Simulation summary

Within r2SCAN+rVV10, Pd3P2S8 (P-3m1) is found to have a crystal density of 3.57 g/cm³, an energy above the convex hull of competing phases of -43 meV/atom and a cohesive energy (E_coh) of 3.84 eV per atom.